Simulation summary

## Cu3VTe3S [R3m], Mg on Cu's site
r²SCAN with HSE06 band edges results
remark: further charges may be stable
transition level above valence band (+1/0): 0.29 eV
transition level below conduction band (+1/0): 0.76 eV

## Ca2Ni4Ge3P [P4mm]
r2SCAN results
energy of formation: -0.65 eV per atom

## Y2CuAuO4 [P-6m2]
r2SCAN results
static permittivity: 10.7

## Zn3Cr4PaO12 [Im-3]
r²SCAN+U results
energy of formation: -2.31 eV per atom

## Pd6Pt2Al [C2/m]
r2SCAN results
absorption of a small sphere in water (400 to 700 nm): 17 μm²/μm³
absorption of a small sphere in water (700 to 1350 nm): 3.4 μm²/μm³

## BaSrMgSi₂O₇ [P2₁], vacancy on the silicon sublattice, 2a (0.44, 0.47, 0.6)
r²SCAN with HSE06 band edges results
transition level above valence band (-1/-2): 3.49 eV
transition level below conduction band (-1/-2): 2.80 eV
transition level above valence band (-2/-3): 4.51 eV
transition level below conduction band (-2/-3): 1.79 eV
transition level above valence band (-3/-4): 4.58 eV
transition level below conduction band (-3/-4): 1.72 eV

## HoCoSn [Pnma]
r2SCAN results
field gradient Vzz (Co): 3.93 ×10²¹ V/m²
field gradient's asymmetry (Co): 0.36
quadrupole coupling size (Co): 39.9 MHz
highest NQR line (Co): 8.44 MHz
field gradient Vzz (Sn): 5.53 ×10²¹ V/m²
field gradient's asymmetry (Sn): 0.57

## Y4AlSb [F-43m]
r2SCAN results
electrons outside the atoms per formula unit: 0.03

## Hf2PdZn16 [R3m]
r2SCAN results
mean Bader charge (Hf): 1.50 e
mean Bader charge (Pd): -0.78 e
mean Bader charge (Zn): -0.14 e

## Ba₃Ga₄Si₂ [C2/m], neutral vacancy on the silicon sublattice, 27-atom supercell, referenced to the pure elements
SevenNet-0 (machine-learned potential) results
defect formation energy: 0.99 eV

## BeSiN₂ [Pmc2₁]
r2SCAN results
energy of formation: -1.40 eV per atom

## Ti₂V₃C₄ [C2/m]
HSE06 results
energy of formation: -0.81 eV per atom

## Tl3AgI5 [P-62c]
r²SCAN+rVV10 results
field gradient Vzz (Ag): 1.24 ×10²¹ V/m²
field gradient's asymmetry (Ag): 0.00

## Nb₇VC₈ [Fm3̄m]
r2SCAN results
largest atomic moment: 0.99 μB
magnetisation: 0.05 T
size of the spin polarisation at Fermi level: 1 %
lead of parallel spins over the best other order: 37 meV per magnetic atom

## Sc₂Ir₃Zn [P3̄m1]
r2SCAN results
unscreened plasma energy of free electrons: 5.95 eV
lowest plasmon: 13.26 eV
plasmonic quality −ε1/ε2 at 633 nm: 0.28
sunlight absorbed by an opaque piece: 41 %
daylight through a 10 nm film: 29 %
width of hyperbolic range: 0.00 eV

## Si₇As₅ [P2/m]
r²SCAN, harmonic results
lowest optical phonon at Γ (negative if imaginary) by r2SCAN: 37 cm⁻¹
highest phonon at Γ without the LO shift by r2SCAN: 519 cm⁻¹
lowest phonon among the waves that double the cell (negative if imaginary) by r2SCAN: -14 cm⁻¹
most imaginary phonon (negative, or 0 if there is none) by r2SCAN: -14 cm⁻¹
top of the phonon spectrum by r2SCAN: 519 cm⁻¹